First-principles data

Calculations on Sr2Zn2Si (space group C2/m) with DFT (r2SCAN) yield a D(EF) of 0.41 per eV per atom.
Calculations on Co5Ga6 (space group Immm) with DFT (r2SCAN) yield a D(EF) of 0.40 per eV per atom.
With DFT (r2SCAN), we obtain for InZn2Pd (space group #63) a D(EF) of 0.31 per eV per atom.
With DFT (r2SCAN), we obtain for BiRh4Y (space group #216) a D(EF) of 0.48 per eV per atom.
With DFT (r2SCAN), we obtain for TaOsCsO6 (space group #74) a D(EF) of 0.49 per eV per atom.
Calculations on AsP (space group #156) with r2SCAN+rVV10 yield a D(EF) of 0.071 per eV per atom.
With DFT (r2SCAN), we obtain for Sc8As3NS3 (space group #166) a D(EF) of 0.56 per eV per atom.
With DFT (r2SCAN), we obtain for Zn3PtPd4 (space group #47) a D(EF) of 0.30 per eV per atom.
With DFT (r2SCAN), we obtain for FeRh2B (space group Pnma) a D(EF) of 0.43 per eV per atom.
With DFT (r2SCAN), we obtain for Cr21Fe2C6 (space group Fm-3m) a D(EF) of 0.61 per eV per atom.
With DFT (r2SCAN), we obtain for Li2MgPd4Al (space group R-3m) a D(EF) of 0.30 per eV per atom.
Calculations on ScRu2Bi (space group Fm-3m) with DFT (r2SCAN) yield a D(EF) of 0.048 per eV per atom.
With DFT (r2SCAN), we obtain for BaPd2Sn2 (space group P21/m) a D(EF) of 0.49 per eV per atom.
With DFT (r2SCAN), we obtain for AlAgMg2 (space group #47) a D(EF) of 0.31 per eV per atom.
With DFT (r2SCAN), we obtain for FeSi2 (space group C2/m) a D(EF) of 0.31 per eV per atom.
With DFT (r2SCAN), we obtain for Co4VGe2 (space group #166) a D(EF) of 0.50 per eV per atom.